- Rh1 Ta3 (Fm-3m, cubic): DFT-PBEsol lowest optical-branch frequency at the BZ center (negative for an imaginary mode) 152.3 cm-1